Calculated properties

Ni<sub>2</sub>V<sub>4</sub>MoO<sub>15</sub> [C2/m] | r2SCAN+U+rVV10 | conventional cell volume 983.8 Å³ | number of formula units Z 4 | volume per atom 11.18 Å³
MgNbCo<sub>2</sub> [Fm-3m] | PBEsol | unit cell volume (Z = 4) 212.5 Å³
Rb<sub>4</sub>Pd<sub>2</sub>Se<sub>3</sub>S [Cm] | r2SCAN | volume of the conventional unit cell 576.5 Å³ | number of formula units Z 2
CrCl<sub>2</sub> [P4<sub>2</sub>/mnm] | r2SCAN+rVV10 | unit cell volume (6 atoms) 136.3 Å³ | volume per atom 22.72 Å³
Li2CrO3 [P-1] | r2SCAN+U | volume of the conventional unit cell (Z = 6) 349.9 Å³
Ba<sub>2</sub>CeYO<sub>5</sub> [Cmc2<sub>1</sub>] | r2SCAN+U | cell volume V (36 atoms) 640.8 Å³
LiIn<sub>3</sub>GaP<sub>3</sub>TeS [P2] | r2SCAN+rVV10 | cell volume V 496.0 Å³ | number of atoms in the cell 20 | volume per atom 24.80 Å³
AlB<sub>2</sub>PAs<sub>2</sub> [Imm2] | PBEsol | unit cell volume (Z = 2) 187.3 Å³ | volume per atom 15.61 Å³
ordered Sn<sub>0.5</sub>Ge<sub>0.5</sub> [Pmma] | GFN1-xTB (tight binding) | volume of the unit cell 113.2 Å³ | number of atoms in the cell 4
La<sub>2</sub>Hf<sub>2</sub>O<sub>7</sub> [C2/m] | MACE-MPA-0 (machine-learned potential) | unit cell volume (Z = 2) 403.8 Å³
In<sub>4</sub>AlP<sub>2</sub>Sb<sub>3</sub> [C2] | PET-OMat-S (machine-learned potential) | conventional cell volume (20 atoms) 490.7 Å³ | volume per atom 24.54 Å³
PdCu<sub>2</sub>Ga [P4/mmm] | r2SCAN-L | conventional cell volume (4 atoms) 53.24 Å³
Mg3Rh2B10 [Cmmm] | r2SCAN | unit cell volume (30 atoms) 286.5 Å³
ordered Si<sub>0.5</sub>Ge<sub>0.5</sub> [C2/m] | PBE | unit cell volume (24 atoms) 530.2 Å³
GeHf<sub>5</sub>N<sub>8</sub> [I-4] | PBE | unit cell volume (28 atoms) 415.3 Å³ | volume per atom 14.83 Å³
TiRh [P-6m2] | PBEsol | unit-cell volume 29.39 Å³ | number of atoms in the cell 2 | volume per atom 14.70 Å³
InAsO<sub>4</sub> [I4<sub>1</sub>/a] | r2SCAN | unit cell volume (24 atoms) 261.1 Å³
rhombohedral BiAlO<sub>3</sub> | r2SCANh | unit cell volume (hexagonal axes) 331.8 Å³ | number of formula units Z 6
Pb<sub>4</sub>SeTe<sub>3</sub> [R-3m] | LDA | volume of the conventional unit cell (hexagonal axes) 750.9 Å³ | number of formula units Z 3
θ-Al2Cu [I4/mcm] | LDA | conventional cell volume (12 atoms) 169.2 Å³
LaSb<sub>2</sub> [C2/m] | r2SCAN | volume of the unit cell (Z = 4) 365.3 Å³
Co<sub>3</sub>VAsO<sub>8</sub> [C2/m] | PBE+U | conventional cell volume (52 atoms) 589.7 Å³ | volume per atom 11.34 Å³
La<sub>4</sub>BiTe<sub>3</sub> [Cmmm] | r2SCAN+rVV10 | conventional cell volume (Z = 2) 550.1 Å³
Sc<sub>4</sub>Zr<sub>3</sub>O<sub>12</sub> [R3] | HSE06 | unit-cell volume (hexagonal axes, 57 atoms) 728.5 Å³